Simulation summary

With LDA, we obtain for Ta2NbS6 [P-31m] a density of states within about 0.2 eV of the Fermi level of 0.528 states/eV per atom.
With revPBE, we obtain for rock salt silver(I) chloride [No. 225] a static permittivity of 21.9. In experiments on it, the static permittivity is 12.3 (rock salt (B1), at 1 MHz).